{"compound": "triclinic Zr₃TiTa₆Si₈", "space_group": "P1, No. 1", "method": "PBEsol", "unit cell volume [Å³]": 288.8, "number of atoms in the cell": 18}
{"compound": "trigonal CsScS₂O₈", "space_group": "P-3m1, No. 164", "method": "SevenNet-0 (machine-learned potential)", "unit cell volume (12 atoms) [Å³]": 215.4}
{"compound": "Ca2Ag2CuNi7", "space_group": "Pm", "method": "r2SCAN+rVV10", "conventional cell volume [Å³]": 164.7, "number of atoms in the cell": 12}
{"compound": "In2(CH3)4(B12H12)", "space_group": "P-1", "method": "r2SCAN+rVV10", "unit cell volume [Å³]": 368.3, "number of formula units Z": 1, "volume per atom [Å³]": 8.770}
{"compound": "tetragonal Li₂HgGeTe₄", "space_group": "I-42m, No. 121", "method": "HSE06", "cell volume V (Z = 2) [Å³]": 496.5, "volume per atom [Å³]": 31.03}
{"compound": "tetragonal Mn₃ReGa₄Si₄", "space_group": "I4mm, No. 107", "method": "PET-OMat-S (machine-learned potential)", "unit cell volume (24 atoms) [Å³]": 309.8}
{"compound": "hexagonal Mn₂P", "space_group": "P-62m, No. 189", "method": "SevenNet-0 (machine-learned potential)", "conventional cell volume [Å³]": 104.6, "number of atoms in the cell": 9}
{"compound": "orthorhombic Bi₂O₂Te", "space_group": "Fmmm, No. 69", "method": "LDA", "volume of the conventional unit cell (Z = 4) [Å³]": 385.6}
{"compound": "rhombohedral Na₂ZnSnCl₆", "space_group": "R3, No. 146", "method": "WC", "unit cell volume (hexagonal axes, Z = 3) [Å³]": 730.8}
{"compound": "NiCuZnAl", "space_group": "Cmm2", "method": "SevenNet-0 (machine-learned potential)", "unit cell volume (8 atoms) [Å³]": 101.8}
{"compound": "KSn(SO4)F", "space_group": "P-1", "method": "r2SCAN+rVV10", "cell volume (Z = 2) [Å³]": 253.3, "volume per atom [Å³]": 15.83}
{"compound": "rhombohedral Mg₄N₂BrI", "space_group": "R-3m, No. 166", "method": "r2SCAN+SOC", "cell volume (hexagonal axes) [Å³]": 393.5, "number of formula units Z": 3}
{"compound": "tetragonal LaTh₄GaAs₄", "space_group": "I4/m, No. 87", "method": "r2SCAN+rVV10", "conventional cell volume [Å³]": 553.6, "number of formula units Z": 2}
{"compound": "In5N2Sb3", "space_group": "Imm2", "method": "r2SCAN", "unit-cell volume (20 atoms) [Å³]": 471.9}
{"compound": "LiCu2AsS4", "space_group": "I-4", "method": "HSEsol", "unit-cell volume (Z = 2) [Å³]": 291.2}
{"compound": "ScBAs2", "space_group": "P3m1", "method": "r2SCAN", "unit cell volume [Å³]": 73.12, "number of atoms in the cell": 4}
{"compound": "tetragonal HfTa₂Nb₃C₆", "space_group": "P4/mmm, No. 123", "method": "PBEsol", "unit cell volume (Z = 1) [Å³]": 134.0, "volume per atom [Å³]": 11.16}
{"compound": "Tl5Pd2F13", "space_group": "Cmmm", "method": "r2SCAN", "cell volume V (40 atoms) [Å³]": 623.6}
{"compound": "tetragonal Be₂TeSe", "space_group": "P-4m2, No. 115", "method": "GFN1-xTB (tight binding)", "cell volume V [Å³]": 77.23, "number of atoms in the cell": 4}
{"compound": "monoclinic Cs₂BaI₄", "space_group": "C2, No. 5", "method": "r2SCAN", "conventional cell volume [Å³]": 1405, "number of atoms in the cell": 28}
{"compound": "ReSi2", "space_group": "I4/mmm", "method": "r2SCAN", "conventional cell volume [Å³]": 78.24, "number of atoms in the cell": 6}
{"compound": "tetragonal La₃Ga", "space_group": "P4/mmm, No. 123", "method": "PET-OMat-S (machine-learned potential)", "cell volume [Å³]": 127.3, "number of formula units Z": 1}
{"compound": "monoclinic SrZnSn₂", "space_group": "P2₁/m, No. 11", "method": "PBEsol", "volume of the conventional unit cell (Z = 2) [Å³]": 211.5}
{"compound": "Heusler ScNi₂Sn", "space_group": "Fm-3m, No. 225", "method": "r2SCAN+rVV10", "conventional cell volume [Å³]": 237.0, "number of atoms in the cell": 16}